First-principles data

formula & space group & system & functional & remark & result \\
\hline
SrCaMgBi$_2$ & Cmc2$_1$ & temperature: 600 K & r²SCAN+rVV10 & - & lattice thermal conductivity κ$_L$ of an individual 100 nm crystallite along the a axis 0.81 W/m-K; intragranular κ$_{lat}$ along the b axis (grain size 100 nm) 0.55 W/m-K; lattice thermal conductivity along the c axis within a single 100 nm grain 0.45 W/m-K \\
CaAl$_2$Se$_4$ & Cccm & temperature: 300 K & r²SCAN+rVV10 & - & cutoff frequency for 50% of the phonon heat transport 54 1/cm; cutoff frequency for 90% of the phonon heat transport 172 1/cm \\
GaSb$_{1-x}$P$_x$ (x = 0.889) & F-43m & random solid solution & r²SCAN+rVV10 & - & atomic volume 21 Å³/atom \\
Sc$_3$FeRh$_2$ & P4/mmm & - & WC & - & density of states N(E) averaged over approximately E$_F$ ± 0.2 eV 0.774 states/eV per atom; spin polarization ratio near the Fermi energy -18.13 %; maximum local spin moment 0.150 μ_B \\
Ga2TeSe2 & I41md & - & r²SCAN+rVV10 & - & relative change in cell parameter a (%) for a relative volume change of 1% 0.29; % change in c per 1% change in cell volume 0.42 \\
akimotoite (MgSiO3) & R-3 & P on Si's site & r²SCAN with HSE06 band edges & - & zero-phonon transition energy for hole capture by the q = -1 defect 5.72 eV; relaxation energy for hole capture in charge state -1 1.80 eV; mean phonon energy E$_{ph}$ for capture of a hole by the -1 charge state 79 meV; Huang–Rhys factor (lower bound) for hole capture in the -1 charge state 22.8; classical hole capture barrier (q = -1) 2.13 eV; vertical emission energy for radiative hole capture by the -1 state 3.92 eV \\
Cu3As0.375Sb0.625Se4 & I-42m & random alloy & r2SCAN & - & ΔE$_f$ -0.2 eV/atom \\
Au$_6$ZnSn$_2$ & Cmmm & - & r2SCAN & - & bare Drude plasma energy 5.55 eV; lowest bare plasma energy over all polarisations 5.45 eV; energy of the lowest plasmon mode 10.06 eV; −Re(ε)/Im(ε) at a wavelength of 633 nm 1.1; solar absorptance α$_s$ (opaque) 22 %; daylight transmittance of a 10 nm film 22 % \\
Ba$_3$Al$_2$As$_4$ & Pnma & - & r²SCAN+rVV10 & - & average QTAIM charge of Ba 1.33 e; average QTAIM charge of Al 1.99 e; average QTAIM charge of As -2.00 e \\
Sr$_9$Co$_2$Mn$_5$O$_{21}$ & C2/c & - & r²SCAN+U & - & net magnetic moment μ 0.0 Bohr magnetons per atom \\
Al3Ga2PAs4 & Imm2 & at 2 GPa & HSE06 & without LO-TO splitting & top zone-centre optical mode 439 1/cm \\
VCr3Pt12 & P4/mmm & - & r2SCAN & - & V 3d PDOS per atom integrated over occupied states 3.7; DOS-weighted average of E − E$_F$ over occupied V 3d states -2.29 eV; Cr 3d PDOS per atom integrated over occupied states 4.9; DOS-weighted average of E − E$_F$ over occupied Cr 3d states -2.09 eV; Pt 5d PDOS per atom integrated over occupied states 8.9; DOS-weighted average of E − E$_F$ over occupied Pt 5d states -3.74 eV \\
LaMnO$_4$ & P2$_1$/c & - & r²SCAN+U and HSE06 & - & optical dielectric constant 4.35; vibrational part of the static dielectric constant 13.4; n 2.09; linear birefringence 0.170; below-gap reflectance 0.124; optical polarizability 10.3 Å³ per formula unit \\
La5Sb2NSe & P4/mmm & - & r²SCAN+rVV10 & - & closest La–N contact distance 2.38 Å; closest La–Se contact distance 2.92 Å; closest La–Sb contact distance 3.34 Å \\
Sc$_8$Ni$_2$In & C2/m & - & r2SCAN & - & In NQCC (absolute value) 281 MHz; highest zero-field quadrupole resonance frequency of the In nuclei 45.3 MHz \\
CaNiGeN & P4/nmm & - & r2SCAN & - & ρλ figure of merit along the worst transport axis 46.3 ×10⁻¹⁶ Ω m² \\
NiRh$_4$Ga$_5$ & P4/mmm & - & r2SCAN & metallic, and in good metals electrons carry most of the heat & bulk-to-shear modulus ratio 3.23; longitudinal speed of sound 5.28 km s⁻¹; transverse speed of sound 2.47 km s⁻¹; average elastic wave velocity v$_m$ 2.79 km s⁻¹; Debye temperature θ$_D$ 351 K; minimum lattice thermal conductivity κ$_{min}$ 1.0 W/m-K \\
Au$_2$GaTe$_3$(0 1 0) surface & Cc & 13.1 Å thick film & HSE06 & - & density of states N(E) averaged over approximately E$_F$ ± 0.2 eV 0.415 states/eV per atom \\
K2GeAs2 & Ibam & Sb on Ge's site & r²SCAN+rVV10 with HSE06 band edges & - & 0–0 transition energy for electron capture starting from charge state +1 0.88 eV; reorganisation energy λ for electron capture by a centre of charge +1 0.29 eV; ⟨ħω⟩ (e⁻ capture, initial q = +1) 22 meV; S (Huang–Rhys, lower bound) for e⁻ capture at q = +1 13.3; classical CC-diagram barrier to nonradiative electron trapping by a defect of charge +1 0.29 eV; vertical emission energy for radiative electron capture by the +1 state 0.58 eV \\
AgZn4Al & F-43m & - & r2SCAN & - & average QTAIM charge of Ag -0.23 e; average QTAIM charge of Zn -0.10 e; average QTAIM charge of Al 0.63 e \\
Pb$_2$CrO$_4$ & I4/mmm & - & PBEsol & - & calculated density 9.597 g cm⁻³; average nearest-neighbor distance 2.103 Å; length of lattice vector a 3.777 Å; c lattice constant 12.86 Å; mean distance d$_{avg}$ of the 9 nearest atoms from the Pb site 2.666 Å \\
ordered NiGa$_{0.5}$Al$_{0.5}$ & P4/mmm & - & LDA & - & density of states N(E) averaged over approximately E$_F$ ± 0.2 eV 0.387 states/eV per atom; average Fermi velocity 7.248 10⁵ m/s \\
Gd$_3$BiO$_7$ & P-1 & temperature: 300 K & r2SCAN & - & lattice thermal conductivity κ$_L$ of an individual 100 nm crystallite along the a axis 2.0 W/m-K; intragranular κ$_{lat}$ along the b axis (grain size 100 nm) 2.2 W/m-K; lattice thermal conductivity along the c axis within a single 100 nm grain 2.3 W/m-K \\
ScSiTe$_3$ & P-31m & V$_\text{Si}$, under the most favorable growth conditions for the defect & r²SCAN+rVV10 with HSE06 band edges & further charges may be stable & formation energy with the Fermi level at midgap 1.76 eV \\
PtGeS$_4$ & P2/m & - & r²SCAN+rVV10 & - & CB effective mass m$_e$* at 2° from the a* direction 0.48 mₑ; electron mass parallel to the b-axis 0.71 mₑ; electron effective mass along a direction 2° from [001] 0.86 mₑ \\
Ca$_2$VO$_4$ & Pbam & - & GW (G₀W₀@r²SCAN) & - & calculated band gap E$_g$ 2.3 eV \\
NiGaF$_5$ & C2 & - & r²SCAN+U & - & maximum local magnetic moment 1.75 μ_B; μ$_{0M}$ 0.00 T; energy of the lowest non-ferromagnetic order relative to the ferromagnetic state -15 meV per magnetic atom \\
BaMgNH & P6$_3$mc & - & HSE06+BSE & - & lowest direct exciton binding energy 0.463 eV; lowest dipole-allowed exciton energy 2.603 eV; onset energy of strong light absorption (abs. coeff. 10/μm) 2.506 eV \\
RbAu(3 1 1) surface & F-43m & - & r²SCAN+rVV10 & perhaps lowered by a distortion & E$_{surf}$ 0.0 J m⁻² \\
Ba$_2$Pb$_2$P$_2$O & I4/mmm & - & GAM & - & atomic volume 30 Å³/atom \\
YPd$_6$Au$_6$ & Immm & - & r2SCAN & - & imaginary part of the interband dielectric function at 3 eV 11; imaginary part of the interband dielectric function at 5 eV 5.8 \\
SrPdH$_6$ & R-3m & - & MACE-MPA-0 (machine-learned potential) & - & lowest ω$_{opt}$(Γ) (< 0 if imaginary) 69.93 1/cm \\